r²SCAN predicts that orthorhombic Sc₃GaS₂ (space group Immm) has an energy above hull (E_hull) of 38 meV per atom, a cohesive energy E_c of 5.09 eV/atom, a total density of states (TDOS) at E_F of 0.19 per eV per atom, a Sommerfeld constant without mass enhancement of 2.76 mJ/(mol K²) and a crystallographic density D_x of 3.97 g/cc.

r2SCAN+rVV10 predicts that SnSeS (space group P63mc) has a constant-volume heat capacity at 50 K of 21.3 J/(mol K), a constant-volume heat capacity at 100 K of 45.9 J/(mol K), a constant-volume heat capacity at 200 K of 64.8 J/(mol K), a constant-volume heat capacity at 298 K of 69.9 J/(mol K), a constant-volume heat capacity at 600 K of 73.5 J/(mol K) and a constant-volume heat capacity at 1000 K of 74.4 J/(mol K).

PBEsol+DMFT predicts that orthorhombic Y₄Co₃Ga (space group Pmm2) has an electronic specific heat coefficient of 33.496 mJ/(mol K²).

PBEsol, harmonic, at constant volume predicts that marcasite-type OsSb₂ (element: Sb) has a constant-volume heat capacity at 298 K (PBEsol, harmonic approximation) of 71.1 J/(mol K).

PBEsol+DMFT predicts that cubic Re₇Fe (space group Fm3̄m) (on the lattice of Mn7Fe) has an electronic specific heat coefficient of 11.456 mJ/(mol K²).

r2SCAN+rVV10 gives Al–Ba–B–O glass (23.7 at.% Al, 15.1 at.% Ba, 4.3 at.% B and 57 at.% O) (remark: a learned potential made the glass) a vibrational entropy at 300 K of 2.38 k_B per atom and an E_ZPE of 79.7 meV per atom.

PBEsol + spin-orbit coupling predicts that 4H-Au (space group P63/mmc) has a λ_ep of 0.22, a share of the total EPC constant due to the three lowest-frequency phonon branches of 32 %, a SC transition temperature (Tc) of 0.00 K, an anisotropic superconducting transition temperature of 0.00 K, an electronic heat capacity coefficient renormalised by electron-phonon coupling of 0.90 mJ/(K² mol of formula units) and a density of states at the Fermi level for both spins of 0.31 per eV per atom. Experimentally, Au (Fm-3m) has an electron–phonon coupling constant of 0.13 (femtosecond pump-probe reflectivity) and a Sommerfeld coefficient of 0.729 mJ/(mol K²) (critically evaluated literature value).

r²SCAN gives tetragonal La₂Pt₃AuSn₄ (space group P4̄m2) an energy above hull (E_hull) of 12 meV per atom, a cohesive energy E_c of 5.06 eV/atom, a total density of states (TDOS) at E_F of 0.41 per eV per atom, a Sommerfeld constant without mass enhancement of 9.6 mJ/(mol K²), a crystallographic density D_x of 11.05 g/cc and a ΔE_f with SOC of -0.904 eV/atom.

r2SCAN+rVV10 predicts that P₂O₅ glass (remark: a learned potential made the glass) has a vibrational entropy at 300 K of 1.88 k_B per atom and an E_ZPE of 105 meV per atom.

r²SCAN gives monoclinic Ba(BF₄)₂ (space group C2/m) a constant-volume heat capacity at 50 K of 63 J/(mol K), a constant-volume heat capacity at 100 K of 109 J/(mol K), a constant-volume heat capacity at 200 K of 158 J/(mol K), a constant-volume heat capacity at 298 K of 191 J/(mol K), a constant-volume heat capacity at 600 K of 241 J/(mol K) and a constant-volume heat capacity at 1000 K of 261 J/(mol K).

r²SCAN gives orthorhombic ordered BaIn₀.₅Al₀.₅ (space group Amm2) an energy above hull (E_hull) of 94 meV per atom, a cohesive energy E_c of 2.86 eV/atom, a total density of states (TDOS) at E_F of 0.89 per eV per atom, a Sommerfeld constant without mass enhancement of 4.20 mJ/(mol K²) and a crystallographic density D_x of 4.44 g/cc.

r²SCAN predicts that orthorhombic Sr₅Pt₄ (space group Pnma) has an energy above hull (E_hull) of 0.0 meV per atom, a cohesive energy E_c of 4.37 eV/atom, a total density of states (TDOS) at E_F of 0.24 per eV per atom, a Sommerfeld constant without mass enhancement of 5.04 mJ/(mol K²), a crystallographic density D_x of 8.07 g/cc and a ΔE_f with SOC of -0.791 eV/atom.

PBEsol+DMFT predicts that hexagonal Sc₃CoAl₃SiGe (space group P6̄) has an electronic specific heat coefficient of 7.650 mJ/(mol K²).

r²SCAN predicts that cubic Eu₂Sn₂O₇ (space group Fd3̄m) has a vibrational entropy S_vib at T = 50 K of 14 J/(mol K), a vibrational entropy S_vib at T = 100 K of 57 J/(mol K), a vibrational entropy S_vib at T = 200 K of 150 J/(mol K), a vibrational entropy S_vib at T = 298 K of 228 J/(mol K), a vibrational entropy S_vib at T = 600 K of 396 J/(mol K) and a vibrational entropy S_vib at T = 1000 K of 530 J/(mol K).

r²SCAN gives tetragonal Mg₉In₂Al (space group P4/mmm) an energy above hull (E_hull) of 9 meV per atom, a cohesive energy E_c of 2.05 eV/atom, a total density of states (TDOS) at E_F of 0.35 per eV per atom, a Sommerfeld constant without mass enhancement of 10.0 mJ/(mol K²) and a crystallographic density D_x of 3.03 g/cc.

r2SCAN+rVV10 gives Tl6SI4 (space group P4/mnc) a constant-volume heat capacity at 50 K of 211 J/(mol K), a constant-volume heat capacity at 100 K of 253 J/(mol K), a constant-volume heat capacity at 200 K of 268 J/(mol K), a constant-volume heat capacity at 298 K of 272 J/(mol K), a constant-volume heat capacity at 600 K of 274 J/(mol K) and a constant-volume heat capacity at 1000 K of 274 J/(mol K).

PBEsol+DMFT predicts that tetragonal Pd₂Co₃Pt₂Ni (space group I4̄m2) has an electronic specific heat coefficient of 222.64 mJ/(mol K²).

PBEsol+DMFT predicts that tetragonal CoIrAgAl₃ (space group I4/mmm) has an electronic specific heat coefficient of 8.172 mJ/(mol K²).

r²SCAN predicts that rhombohedral Mg₄Au₃As (space group R3̄m) has an energy above hull (E_hull) of 116 meV per atom, a cohesive energy E_c of 3.02 eV/atom, a total density of states (TDOS) at E_F of 0.28 per eV per atom, a Sommerfeld constant without mass enhancement of 5.20 mJ/(mol K²), a crystallographic density D_x of 8.75 g/cc and a ΔE_f with SOC of -0.531 eV/atom.

r2SCAN+rVV10 predicts that amorphous N38H30B17Si15 at 1.950 g/cm³ (remark: a learned potential made the glass) has a vibrational entropy at 300 K of 1.042 k_B per atom and an E_ZPE of 173 meV per atom.

r²SCAN predicts that hexagonal Ti₄GaSnC₂ (space group P6̄m2) has an energy above hull (E_hull) of 2 meV per atom, a cohesive energy E_c of 5.83 eV/atom, a total density of states (TDOS) at E_F of 0.32 per eV per atom, a Sommerfeld constant without mass enhancement of 6.00 mJ/(mol K²), a crystallographic density D_x of 5.89 g/cc and a ΔE_f with SOC of -0.825 eV/atom.

r²SCAN gives trigonal KLiTiF₆ (space group P312) a constant-volume heat capacity at 50 K of 45.9 J/(mol K), a constant-volume heat capacity at 100 K of 97.2 J/(mol K), a constant-volume heat capacity at 200 K of 157.5 J/(mol K), a constant-volume heat capacity at 298 K of 186.3 J/(mol K), a constant-volume heat capacity at 600 K of 213.3 J/(mol K) and a constant-volume heat capacity at 1000 K of 220.5 J/(mol K).

r2SCAN+rVV10 gives tetragonal AgSn₅Sb₄ (space group I4/mmm) an energy above hull (E_hull) of 76 meV per atom, a cohesive energy E_c of 3.10 eV/atom, a total density of states (TDOS) at E_F of 0.46 per eV per atom, a Sommerfeld constant without mass enhancement of 10.8 mJ/(mol K²), a crystallographic density D_x of 7.18 g/cc and a ΔE_f with SOC of 0.066 eV/atom.

r²SCAN gives tetragonal MnPd₃Pt₄ (space group I4/mmm) an energy above hull (E_hull) of 7 meV per atom, a cohesive energy E_c of 5.05 eV/atom, a total density of states (TDOS) at E_F of 0.97 per eV per atom, a Sommerfeld constant without mass enhancement of 18.24 mJ/(mol K²), a crystallographic density D_x of 15.97 g/cc and a ΔE_f with SOC of -0.256 eV/atom.

r²SCAN predicts that Ti2Rh (space group I4/mmm) has a λ_ep of 0.16, a share of the total EPC constant due to the three lowest-frequency phonon branches of 34 %, a SC transition temperature (Tc) of 0.00 K, an anisotropic superconducting transition temperature of 0.00 K, an electronic heat capacity coefficient renormalised by electron-phonon coupling of 3.3 mJ/(K² mol of formula units) and a density of states at the Fermi level for both spins of 0.40 per eV per atom. When Ti2Rh (phase not stated) is measured, the Sommerfeld coefficient is 4.74 mJ/(mol K²) (low-temperature specific heat).

r²SCAN predicts that tetragonal TiV₂Ni (space group P4mm) has an energy above hull (E_hull) of 75 meV per atom, a cohesive energy E_c of 4.79 eV/atom, a total density of states (TDOS) at E_F of 1.05 per eV per atom, a Sommerfeld constant without mass enhancement of 9.84 mJ/(mol K²) and a crystallographic density D_x of 6.45 g/cc.

r²SCAN gives CsRbAgF4 (space group Cmcm) an energy above hull (E_hull) of 13 meV per atom, a cohesive energy E_c of 3.41 eV/atom, a total density of states (TDOS) at E_F of 0.09 per eV per atom, a Sommerfeld constant without mass enhancement of 1.54 mJ/(mol K²) and a crystallographic density D_x of 4.78 g/cc.

r²SCAN predicts that Rh3SnTe5 (space group P2/m) has an energy above hull (E_hull) of 5 meV per atom, a cohesive energy E_c of 3.92 eV/atom, a total density of states (TDOS) at E_F of 0.37 per eV per atom, a Sommerfeld constant without mass enhancement of 7.92 mJ/(mol K²), a crystallographic density D_x of 8.32 g/cc and a ΔE_f with SOC of -0.475 eV/atom.

r²SCAN predicts that hexagonal YTi₅ (space group P6̄2m) has an energy above hull (E_hull) of 146 meV per atom, a cohesive energy E_c of 4.44 eV/atom, a total density of states (TDOS) at E_F of 0.90 per eV per atom, a Sommerfeld constant without mass enhancement of 12.66 mJ/(mol K²) and a crystallographic density D_x of 4.61 g/cc.

r2SCAN, harmonic predicts that rhombohedral K₇Th₆F₃₁ (space group R3) has a r2SCAN phonon entropy S_ph(298 K) of 1298 J/(mol K), a highest zone-centre mode frequency from r²SCAN, neglecting LO–TO splitting of 520 cm-1, a largest imaginary phonon frequency (r2SCAN, given as negative, 0 if none) of 0 cm-1, a lowest optical phonon frequency ω_opt(Γ) in r2SCAN (< 0 if imaginary) of 52 cm-1, an average phonon frequency (r2SCAN) of 216 cm-1 and a zero-point energy (ZPE) calculated with r2SCAN of 40.1 meV per atom.

r²SCAN predicts that Sc4Se3S2 (space group C2/m) has an energy above hull (E_hull) of 37 meV per atom, a cohesive energy E_c of 5.31 eV/atom, a total density of states (TDOS) at E_F of 0.42 per eV per atom, a Sommerfeld constant without mass enhancement of 8.91 mJ/(mol K²) and a crystallographic density D_x of 4.12 g/cc.

r²SCAN predicts that monoclinic La₂Ag₃Al (space group Cm) has an energy above hull (E_hull) of 16 meV per atom, a cohesive energy E_c of 3.70 eV/atom, a total density of states (TDOS) at E_F of 0.64 per eV per atom, a Sommerfeld constant without mass enhancement of 9.00 mJ/(mol K²) and a crystallographic density D_x of 7.18 g/cc.